| Compound | Space group | Case | Theory | Remark | Result |
|---|---|---|---|---|---|
| beta-N4Si3 | - | H_i–C_Si | DFT-HSE06 | - | metastable transition level above valence band (+1/0) 2.96 eV; metastable transition level below conduction band (+1/0) 2.82 eV; metastable transition level above valence band (0/-1) 2.80 eV; metastable transition level below conduction band (0/-1) 2.97 eV; metastable transition level above valence band (-1/-2) 4.92 eV; metastable transition level below conduction band (-1/-2) 0.86 eV |
| AgGaMgSc | F-43m | - | DFT-r2SCAN | - | wavelength (dip in reflectance) 480 nm; reflectance (dip in reflectance) 40 % |
| Ba2LuCmO6 | Fm-3m | - | DFT-r2SCAN | - | colour CIELAB (L*) 34; colour CIELAB (a*) -2; colour CIELAB (b*) 2; colour CIELAB (C*) 3 |
| Ga2SiTe | I-42d | (101) facet | DFT-r2SCAN | - | surface energy 0.72 J/m2 |
| distorted infinite-layer CaFeO2 | - | - | r2SCAN+U | - | mean electron mass 0.55 m_e |
| Mg4MnN8Ta3 | R-3m | - | DFT-r2SCAN | - | mean Bader charge (Mg) 1.73 e; mean Bader charge (Mn) 1.41 e; mean Bader charge (Ta) 2.45 e; mean Bader charge (N) -1.96 e |
| PaRbS3 | Pm-3m | point defect P_S | r2SCAN+rVV10 with HSE06 band edges | - | transition level above valence band (0/-1) 0.85 eV; transition level below conduction band (0/-1) 1.27 eV |
| La2NdO6Rb3 | C2/m | - | DFT-HSE06 | 4f levels left out | calculated band gap 4.84 eV |